DFT results

orthorhombic HgCd2S3 [Cmc21] by r²SCAN + spin-orbit coupling (remark: The undoped crystal's own electrons and holes change the coefficient by 10 μV/K or more up to 10¹⁸ per cm³ at 900 K, and the second set's often at heavier doping and lower temperature too. Those values hang on the gap, and on giving electrons and holes the same relaxation time. r2SCAN usually makes a gap too narrow. HSE06 gives these bands a gap of 1.60 eV) → undoped conductivity over relaxation time (600 K) 0.00025 ×10¹⁸ per Ω m s, undoped conductivity over relaxation time (900 K) 0.013 ×10¹⁸ per Ω m s
andalusite (Al2SiO5) by r2SCAN meta-GGA → mean electron effective mass 0.46 electron masses
monoclinic RbTlZn2Br6 [C2/c] by r²SCAN+rVV10 → energy above hull 51 meV/atom, cohesive energy 2.72 eV/atom, density 4.26 g/cm³, formation energy with spin-orbit coupling -1.153 eV/atom
RbTi2Cl6 [C2/m] by r²SCAN+U+rVV10 → nearest neighbours (Ti–Cl) 2.46 Å, nearest neighbours (Rb–Cl) 3.22 Å